1. amorphous Hf<sub>18.18</sub>Si<sub>18.18</sub>N<sub>18.18</sub>O<sub>45.45</sub> (at.%), Ag at an interstitial site (Ag<sub>i</sub>), averaged over sites: hybrid DFT (HSE06) (remark: this method missed its lab check in oxides; a learned potential made the glass) vertical (Franck–Condon) 0 → +1 transition level above the VBM 2.07 eV, vertical (Franck–Condon) 0 → +1 transition level below the CBM 2.31 eV, vertical (Franck–Condon) 0 → -1 transition level above the VBM 4.18 eV, vertical (Franck–Condon) 0 → -1 transition level below the CBM 0.23 eV, vertical (Franck–Condon) -1 → 0 transition level above the VBM 2.20 eV, vertical (Franck–Condon) -1 → 0 transition level below the CBM 2.19 eV
2. amorphous Hf<sub>16.67</sub>Si<sub>16.67</sub>O<sub>66.67</sub> (at.%), Hf-site Pb (Pb<sub>Hf</sub>), averaged over sites: hybrid DFT (HSE06) (remark: this method missed its lab check; a learned potential made the glass) vertical (Franck–Condon) 0 → -1 transition level above the VBM 4.46 eV, vertical (Franck–Condon) 0 → -1 transition level below the CBM 1.48 eV, vertical (Franck–Condon) -1 → 0 transition level above the VBM 0.63 eV, vertical (Franck–Condon) -1 → 0 transition level below the CBM 5.31 eV, vertical (Franck–Condon) -1 → -2 transition level above the VBM 3.38 eV, vertical (Franck–Condon) -1 → -2 transition level below the CBM 2.56 eV
3. amorphous Si3N4, Pb on Si's site, mean over sites: hybrid DFT (HSE06) (remark: this method missed its lab check in oxides; a learned potential made the glass; only 1 of 6 sites gave a value) vertical (Franck–Condon) 0 → +1 transition level above the VBM -0.29 eV, vertical (Franck–Condon) 0 → +1 transition level below the CBM 4.20 eV
4. amorphous Y2O3, interstitial Ag, mean over sites: hybrid DFT (HSE06) (remark: this method missed its lab check; a learned potential made the glass; often inside a band) vertical (Franck–Condon) +2 → +3 transition level above the VBM -0.30 eV, vertical (Franck–Condon) +2 → +3 transition level below the CBM 5.47 eV, vertical (Franck–Condon) +1 → +2 transition level above the VBM -0.11 eV, vertical (Franck–Condon) +1 → +2 transition level below the CBM 5.26 eV